Calculated properties

## monoclinic C8H8O2 (space group P21/c), H-site vacancy, site 4e at 0.39 0.67 0.68
r²SCAN+rVV10 with HSE06 band edges results
charge-state transition level (+/0) referenced to the VBM: 1.24 eV
charge-state transition level (+/0) under the CBM: 2.45 eV
charge-state transition level (0/-) referenced to the VBM: 1.90 eV
charge-state transition level (0/-) under the CBM: 1.79 eV

## rhombohedral Am3CmZr4O14 (space group R-3m)
DFT (r2SCAN) results
effective mass of holes in the a–b plane: 3.2 mₑ

## Ag2Se (space group P212121)
DFT (r2SCAN) results
C_abs/V of a small sphere in water (400–700 nm): 8.1 μm²/μm³
C_abs/V of a small sphere in water (700–1350 nm): 1.9 μm²/μm³

## orthorhombic AlIr2LaY (space group Imm2)
DFT (r2SCAN) results
elastic constant C44: 20.5 GPa
elastic constant C55: 26.7 GPa
elastic constant C66: 47.0 GPa